With DFT-r2SCAN, we obtain for SrSc2S4 in Pnma, #62 a percent change of axes for 1 percent of volume (a) of 0.40, a percent change of axes for 1 percent of volume (b) of 0.32 and a percent change of axes for 1 percent of volume (c) of 0.29. Calculations on α-Zr(SO4)2 with DFT-r2SCAN yield a percent change of axes for 1 percent of volume (a) of 0.32, a percent change of axes for 1 percent of volume (b) of 0.28 and a percent change of axes for 1 percent of volume (c) of 0.40.